Simulation summary

crystal; symmetry; case; method; remark; result
IrPSb; P21/c; self-localized electron; DFT-r2SCAN; no self-trapped carrier was found; trapping energy E_trap 0.00 eV
Sn2O(CN2); Pccn; self-trapped electron; DFT-r2SCAN; no self-trapped carrier was found; trapping energy E_trap 0.00 eV
K3PaS6Sn2; C2/m; self-trapped hole polaron; r2SCAN+rVV10; no self-trapped carrier was found; trapping energy E_trap 0.00 eV
AgK2S4Sb; Pnn2; self-localized electron; r2SCAN+rVV10; -; "trapping energy E_trap 0.42 eV; depth of the level below the bottom of the conduction band 1.17 eV; structural distortion energy ΔE_dist 0.75 eV; hopping energy barrier E_hop 0.28 eV"
BeCN2; I-4m2; self-localized electron; DFT-r2SCAN; the carrier may be free; "trapping energy E_trap 0.74 eV; depth of the level below the bottom of the conduction band 3.13 eV; structural distortion energy ΔE_dist 2.39 eV"
GeSSe; P21/c; self-trapped hole polaron; r2SCAN+rVV10; no self-trapped carrier was found; trapping energy E_trap 0.00 eV
BS2; P21/c; self-localized electron; r2SCAN+rVV10; -; "trapping energy E_trap 0.73 eV; depth of the level below the bottom of the conduction band 1.81 eV; structural distortion energy ΔE_dist 1.08 eV; hopping energy barrier E_hop 0.55 eV"
Ba8Al10O5(BO3)12; P-1; self-trapped hole; DFT-r2SCAN; -; "trapping energy E_trap 1.33 eV; level energy relative to the VBM (E − E_VBM) 2.99 eV; structural distortion energy ΔE_dist 1.66 eV"
Ca2Ge7O16; P-4b2; self-trapped hole polaron; DFT-r2SCAN; -; "trapping energy E_trap 0.89 eV; level energy relative to the VBM (E − E_VBM) 2.21 eV; structural distortion energy ΔE_dist 1.32 eV; hopping energy barrier E_hop 0.29 eV"
InGeSe; R-3m; self-trapped hole; r2SCAN+rVV10; no self-trapped carrier was found; trapping energy E_trap 0.00 eV
CaCuAs; P63/mmc; self-trapped hole; DFT-r2SCAN; no self-trapped carrier was found; trapping energy E_trap 0.00 eV